Simulation summary

CaSiF6 (P6_3/m) by r2SCAN -> decomposition energy (negative if stable) 14 meV per atom
CdMnGeO4 (Pnma) by r2SCAN+U+rVV10 -> decomposition energy (negative if stable) 15 meV per atom
YBi24Ga7O48 (Cm) by r2SCANh (remark: with spin-orbit coupling) -> decomposition energy (negative if stable) 98 meV per atom